Crystal  Symmetry  Case  Method  Remark  Result  measured
CsBaP  Pbcn  -  r2SCAN+rVV10  -  lattice thermal conductivity along the a axis at 300 K from the Boltzmann transport equation with r2SCAN 0.58 W m-1 K-1; κ_lat,b (300 K, BTE, r2SCAN) 0.69 W m-1 K-1; c-axis lattice thermal conductivity at 300 K from the Boltzmann transport equation with r2SCAN 0.71 W m-1 K-1; phonon MFP at 50% of cumulative κL at 300 K from the Boltzmann transport equation with r2SCAN 31.3 nm; direction-averaged phonon thermal conductivity of the isotopically pure crystal at 300 K from the Boltzmann transport equation with r2SCAN 0.66 W m-1 K-1; four-phonon contribution to the total scattering rate of heat-carrying phonons at 300 K (BTE, r2SCAN) 14.1 %  -
(10-11) hexagonal Laves phase ReBe2 surface  -  Re termination above 2 Be  DFT (r2SCAN)  -  electron work function 4.50 eV  -
Tl3Ho3US8  R-3m  -  r2SCAN+rVV10 shifted to the HSE06 gap  4f levels left out  calculated excess of the optical onset over the energy gap 0.23 eV; photon energy hν at the 10 per micron onset of direct absorption 4.34 eV; direct contribution to the absorption coefficient at 589 nm 0.00 per μm; maximum theoretical PV efficiency for a 0.5-micrometer-thick absorber (direct absorption only) 7.1 %  -
ZnSeO3  Pnma  oxygen-site nitrogen, Wyckoff position 8d at (0.19, 0.08, 0.37), chemical potential limit that minimizes the defect formation energy  r2SCAN with HSE06 band edges  -  formation energy (EF = Eg/2) 3.04 eV  -
VMn2Fe  F-43m  -  DFT (r2SCAN)  -  interband contribution to ε2 at 3 eV 16; interband contribution to ε2 at 5 eV 7.4  -
Ta3AsSe3  P63/m  -  DFT (r2SCAN)  metallic, and in good metals electrons carry most of the heat  B/G 1.80; longitudinal wave velocity 4.14 km s⁻¹; transverse acoustic velocity 2.34 km s⁻¹; average sound velocity 2.60 km s⁻¹; θD 279 K; κ_min 0.64 W m-1 K-1  -
Ni7UO2(BO4)2(BO3)2  Pnnm  -  r2SCAN+U  -  distance to the convex hull 0.0 meV atom⁻¹; calculated density 5.89 g cm⁻³  -
NbMoRuC  P-6m2  -  PET-OMAD-S (machine-learned potential)  -  V/N 13.0 Å³ per atom  -
CaScPt2Ga2  P-3m1  -  DFT (r2SCAN)  -  ε′(633 nm) -2.2; imaginary permittivity ε″ at 633 nm 10  -
C6H18Cl2CoN18O4  P1  -  r2SCAN+rVV10  -  distance to the convex hull 431 meV atom⁻¹; cohesion energy 4.01 eV atom⁻¹; calculated density 2.02 g cm⁻³  -
ordered Mg0.5Cd0.5S  C2/m  -  DFT (r2SCAN)  -  electron effective mass m* 0.36 mₑ  -
FeCo5Ga4  R-3m  -  DFT (r2SCAN)  -  maximum local moment m_max 3.03 μ_B; magnetic polarization J 0.00 T; absolute spin polarisation at the Fermi level 0.00 %; FM stabilisation energy against the most favourable competing order -5 meV per magnetic atom  -
K2PdP2  Cmcm  -  r2SCAN+rVV10  -  electron effective mass m* 1.50 mₑ  -
(001) Sm2PtGe2 surface  C2/m  -  DFT (r2SCAN)  -  electron work function 3.29 eV  -
In0.53Ga0.28Sn0.12Hf0.07O1.59 glass  -  -  r2SCAN with HSE06's shift  a learned potential made the glass  refractive index n at λ = 633 nm 2.057  -
Hf2Ni2GaBi  I-42d  -  DFT (r2SCAN)  -  Hf–Ni nearest-neighbor distance 2.52 Å; Ni–Ga nearest-neighbor distance 2.58 Å; Ni–Bi nearest-neighbor distance 2.64 Å  -
Mn2Co3Ge  P-3m1  -  DFT (r2SCAN)  -  elastic modulus c11 390 GPa; elastic modulus c12 134 GPa; elastic modulus c13 103 GPa; elastic modulus c33 414 GPa; elastic modulus c44 100 GPa; elastic modulus c14 36.4 GPa  -
AuAlS2  I-42d  -  PBEsol+D3  -  V/N 20.1 Å³ per atom  -
hexagonal Hf(0001)/cubic Si(100) interface  -  -  r2SCAN+rVV10 with HSE06 band edges  this method failed a lab check: a barrier's change between two metals on one substrate  n-SBH 0.54 eV; p-SBH 0.57 eV  Hf on Si: Schottky barrier for electrons = 0.58 eV (300 K, n-type; average where reported values spread), Schottky barrier for holes = 0.6 eV (p-type)
CdSnS2  C2/m  +2.4% biaxial strain in the (001) plane  CHGNet 0.3.0 (machine-learned potential)  -  lowest optical phonon frequency at Γ (imaginary shown as negative) -111.1 cm-1  -
Ti2Fe2Co2InAl  P-4m2  -  DFT (r2SCAN)  -  volume-specific absorption cross-section σ_abs/V of a small sphere in H₂O (400–700 nm) 10 μm²/μm³; volume-specific absorption cross-section σ_abs/V of a small sphere in H₂O (700–1350 nm) 5.6 μm²/μm³  -
Ru2Ni5Ge2Si2  P3m1  neutral Ru-on-Si antisite (11-fold site), 33-atom cell  DFT (PBEsol)  -  density of states within about 0.4 eV of the Fermi energy 0.696 states/eV per atom  -
K7SrBi2B15O30  R32  -  DFT (r2SCAN)  -  average atomic basin volume of potassium from Bader analysis 21.0 Å3; average atomic basin volume of strontium from Bader analysis 18.6 Å3; average atomic basin volume of bismuth from Bader analysis 18.7 Å3; average atomic basin volume of boron from Bader analysis 1.6 Å3; average atomic basin volume of oxygen from Bader analysis 17.6 Å3  -
ScGaO3  C2/c  600 K  DFT (r2SCAN)  -  intragranular κ_lat along the a axis (grain size 100 nm) 4.0 W m-1 K-1; lattice thermal conductivity along the b axis within a single 100 nm grain 4.5 W m-1 K-1; κL along c in a single 100 nm grain 6.1 W m-1 K-1  -